DFT results

Formula & Space group & Functional & Result \\
\hline
CdAgCuSiS2Te2 & C2 & r²SCAN & conventional cell volume (16 atoms) 398.0 Å³; volume per atom 24.87 Å³ \\
B2SbP & P-4m2 & LDA & unit cell volume (Z = 1) 56.65 Å³ \\
CuPdSrGe2 & I-4m2 & r²SCAN & cell volume V 192.2 Å³; number of atoms in the cell 10; volume per atom 19.22 Å³ \\
FeV3 & P4/mmm & MACE-MPA-0 (machine-learned potential) & conventional cell volume (Z = 1) 50.74 Å³ \\
KCsI2 & P4/mmm & r²SCAN+rVV10 & unit cell volume 169.4 Å³; number of formula units Z 1 \\
rock-salt TaC & Fm-3m & r²SCAN & cell volume 89.04 Å³; number of atoms in the cell 8 \\
AuAg3Se2 & R32 & GGA-PBEsol & unit cell volume (hexagonal axes) 443.6 Å³; number of formula units Z 3 \\
CdAuNi2 & P4/mmm & PET-MAD-S 1.6 (machine-learned potential) & cell volume V (Z = 1) 56.67 Å³ \\
cubic perovskite KBiO3 & Pm-3m & PET-OMat-S (machine-learned potential) & volume of the conventional unit cell 78.94 Å³; number of formula units Z 1 \\
Ba3P2O2Se6 & P-3m1 & MACE-MPA-0 (machine-learned potential) & cell volume (13 atoms) 371.7 Å³ \\
IrPt2CoAl4 & Cmmm & r²SCAN & cell volume (16 atoms) 215.0 Å³ \\
GaPtLaSi & Cmcm & r²SCAN & unit cell volume 328.9 Å³; number of atoms in the cell 16; volume per atom 20.56 Å³ \\